Computed values

In2Ni (space group I4/mcm) by WC => N(E) within ~0.4 eV of EF 0.478 states/eV per atom